Simulation summary

Calculations on Co₂CaB₂ [Fddd] with r²SCAN yield a magnetic moment of 0.00 μB per formula unit. Calculations on Li₂SiS₃ [Cmc2₁] with r²SCAN yield a magnetic moment of 0.00 μB per formula unit. With optPBE-vdW, we obtain for Hg₃Mn₃S₄Te₂ [P3m1] (remark: another spin order may be lower) a magnetic moment of 14.94 μB per formula unit. Calculations on Ir3BSb [P1] with r2SCAN+rVV10 yield a magnetic moment of 0.00 μB per formula unit. Calculations on AlMg₁₀Si₈AsP₂₀ [I4̄] with r²SCAN yield a magnetic moment of 0.00 μB per formula unit. With r²SCAN, we obtain for Be₄Mg₃CO₂N₂ [R3̄m] a magnetic moment of 0.00 μB per formula unit. Calculations on TiTa₂HfO₈ [P2/m] with PBEsol (remark: another spin order may be lower) yield a magnetic moment of 1.33 μB per formula unit. With r2SCAN+rVV10, we obtain for NaPrF4 [P3] (remark: 4f moments left out) a magnetic moment of 0.00 μB per formula unit. Calculations on Ca2BC2N2(CN) [P1] with r2SCAN+rVV10 yield a magnetic moment of 0.00 μB per formula unit. Calculations on SnCr₃P [P4̄2₁m] with LDA (remark: doubtful; another spin order may be lower) yield a magnetic moment of 0.85 μB per formula unit. With HSE06, we obtain for Al₄RuCo₇Ta₄ [P4̄3m] (remark: another spin order may be lower) a magnetic moment of 7.00 μB per formula unit. With PBEsol, we obtain for Mn₆Si₃Ge [R3m] (remark: another spin order may be lower) a magnetic moment of 5.87 μB per formula unit. With PBEsol, we obtain for TaYGe [P4/nmm] a magnetic moment of 0.52 μB per formula unit. Calculations on K4Mn3SnCl12 [Im-3m] with r2SCAN+U+rVV10 yield a magnetic moment of 0.00 μB per formula unit. Calculations on CsOH [Pnma] with r²SCAN yield a magnetic moment of 0.00 μB per formula unit. With r²SCAN, we obtain for FeZn₄Cu₁₀Ge₅S₂₀ [C2] a magnetic moment of 0.00 μB per formula unit. Calculations on Ni₂SmSb₂ [P4/nmm] with r²SCAN (remark: 4f moments left out) yield a magnetic moment of 0.00 μB per formula unit. Calculations on Fe₂MgBiO₆ [R3] with r2SCAN+U yield a magnetic moment of 0.94 μB per formula unit. With r2SCAN+U, we obtain for Ca3ZnMnO6 [R-3c] a magnetic moment of 0.00 μB per formula unit. With r²SCAN, we obtain for NbF [C2/m] a magnetic moment of 0.00 μB per formula unit. Calculations on ScCuTe₂ [C2/m] with r²SCAN yield a magnetic moment of 0.00 μB per formula unit. Calculations on TiCu3Si3 [P6/mmm] with r²SCAN yield a magnetic moment of 0.00 μB per formula unit. With r2SCAN+rVV10, we obtain for RbCs₃OBr₂ [Immm] a magnetic moment of 0.00 μB per formula unit. Calculations on uvarovite garnet Cr₂Ca₃Si₃O₁₂ with r2SCAN+U yield a magnetic moment of 0.00 μB per formula unit.